Calculated properties

Q: What does DFT-r2SCAN give for hexagonal Y3Mg3NiPt2 (#189)?
A: The cell volume is 187.5 Å³ and the number of formula units Z is 1.

Task: estimate the r2SCAN+D3 result for orthorhombic perrhenic anhydride (Re2O7) (#19) (remark: D3 may have made this false).
Answer: cell volume (72 atoms) 1018 Å³

Q: What does r2SCAN+D3 give for NSO3F3 (P1)?
A: The cell volume is 104.7 Å³ and the number of formula units Z is 1.

Q: What does DFT-PBEsol give for monoclinic Sr2PbSnO6 (#14)?
A: The cell volume (20 atoms) is 279.2 Å³.

Task: estimate the DFT-r2SCAN result for Tm3Rh4Ge13 (Pm-3n).
Answer: cell volume (Z = 2) 708.0 Å³

Task: estimate the DFT-r2SCAN result for monoclinic BaIn2P2 (#12).
Answer: cell volume 281.2 Å³, number of formula units Z 2 and volume per atom 28.12 Å³

Q: What does DFT-r2SCAN give for hexagonal Ti6RhGa (#187)?
A: The cell volume is 129.8 Å³ and the number of formula units Z is 1.

Q: What does DFT-r2SCAN give for orthorhombic Ba3AuO4 (#51)?
A: The cell volume (Z = 4) is 615.0 Å³.

Task: estimate the PET-OMat-S (machine-learned potential) result for tetragonal TiV2N (#129).
Answer: cell volume (Z = 2) 94.48 Å³

Q: What does DFT-r2SCAN give for Ba7LaMnNb15O48 (P1)?
A: The cell volume is 995.8 Å³ and the number of formula units Z is 1.

Q: What does DFT-PBEsol give for monoclinic Ba3Al2GeSi (#15)?
A: The cell volume (28 atoms) is 860.8 Å³ and the volume per atom is 30.74 Å³.

Q: What does DFT-r2SCAN give for Cd2HgSeTe2 (P3m1)?
A: The cell volume is 200.0 Å³ and the number of formula units Z is 1.

Task: estimate the r2SCAN+D3(BJ) result for monoclinic B2NAs (#5).
Answer: cell volume 461.3 Å³, number of formula units Z 8 and volume per atom 14.42 Å³

Task: estimate the DFT-r2SCAN result for Zr2SiSb3 (P-4m2).
Answer: cell volume 133.1 Å³, number of atoms in the cell 6 and volume per atom 22.19 Å³

Task: estimate the DFT (LDA) result for Pt3Cd3ZnSn (Pmm2).
Answer: cell volume (Z = 1) 134.8 Å³

Task: estimate the DFT-PBEsol result for hexagonal W2GeSi (#187).
Answer: cell volume 60.52 Å³ and number of formula units Z 1

Task: estimate the DFT-PBEsol result for wurtzite copper monochloride.
Answer: cell volume 74.92 Å³, number of formula units Z 2 and volume per atom 18.73 Å³

Q: What does DFT-r2SCAN give for cubic barium zirconium oxide?
A: The cell volume (5 atoms) is 74.82 Å³.

Task: estimate the DFT-r2SCAN result for triclinic dipotassium tetraborate (K2B4O7) (#2).
Answer: cell volume (52 atoms) 620.9 Å³

Q: What does DFT-PBEsol give for monoclinic LaNi (#12)?
A: The cell volume (8 atoms) is 198.7 Å³.

Q: What does r2SCAN+rVV10 give for monoclinic RbInAs (#14)?
A: The cell volume is 391.0 Å³ and the number of atoms in the cell is 12.

Q: What does rev-vdW-DF2 give for monoclinic PbHgBr4 (#12)?
A: The cell volume (Z = 2) is 392.4 Å³.

Q: What does DFT-r2SCAN give for tetragonal Sr2TaIr4Ge3 (#115)?
A: The cell volume (10 atoms) is 192.4 Å³.

Q: What does DFT-r2SCAN give for tetragonal Ag3SbO4 (#76)?
A: The cell volume (Z = 4) is 446.4 Å³.

Task: estimate the r2SCAN+rVV10 result for tetragonal CsDyTe4 (#125).
Answer: cell volume 439.8 Å³ and number of atoms in the cell 12

Q: What does EAM (force field) give for rhombohedral Co2PdNi4 (#160)?
A: The cell volume (hexagonal axes) is 245.2 Å³ and the number of atoms in the cell is 21.

Task: estimate the DFT-PBEsol result for tetragonal WMoO4 (#113).
Answer: cell volume 131.8 Å³ and number of atoms in the cell 12

Q: What does DFT-r2SCAN give for orthorhombic CoPt3 (#65)?
A: The cell volume (8 atoms) is 116.4 Å³.

Task: estimate the PET-MAD-S 1.6 (machine-learned potential) result for trigonal Ba3SeTe2 (#164).
Answer: cell volume (6 atoms) 246.5 Å³

Q: What does PET-OMat-S (machine-learned potential) give for Li2AuGe (F-43m)?
A: The cell volume is 244.4 Å³, the number of atoms in the cell is 16 and the volume per atom is 15.27 Å³.

Q: What does DFT-r2SCAN give for hexagonal GdNi4B (#191)?
A: The cell volume is 147.1 Å³, the number of atoms in the cell is 12 and the volume per atom is 12.26 Å³.

Q: What does DFT-r2SCAN give for Sn2Pb2HgSe5 (Cm)?
A: The cell volume (20 atoms) is 557.4 Å³.